[DFT-r2SCAN] Ru2RhAl3 in P4/mmm, No. 123: ruthenium electric field gradient (Vzz) = 1.03 ×10²¹ V/m², EFG asymmetry (Ru) = 0.00, Ru quadrupolar coupling magnitude = 11.5 MHz, highest Ru NQR frequency = 3.44 MHz, rhodium electric field gradient (Vzz) = -2.43 ×10²¹ V/m², EFG asymmetry (Rh) = 0.00
[DFT-r2SCAN] Sr2LaRuO6 in P21/c: Sr RMS displacement per axis at 0 K = 0.043 Å, La RMS displacement per axis at 0 K = 0.033 Å, Ru RMS displacement per axis at 0 K = 0.030 Å, O RMS displacement per axis at 0 K = 0.062 Å
[DFT-r2SCAN] LiNbO3-type ZnTiO3 in R3c, No. 161: net magnetic moment μ = 0.00 Bohr magnetons per atom
[DFT-HSE06] molybdenite (MoS2) in P6_3/mmc, No. 194, Se on the S site next to a S-site vacancy (Se_S–V_S) (remark: Se_S–v_S(-1) has its parts in two layers; at or just beyond a band edge in HSE06): (-/2-) level relative to the valence band maximum = 1.47 eV, (-/2-) level's depth below the conduction band minimum = -0.03 eV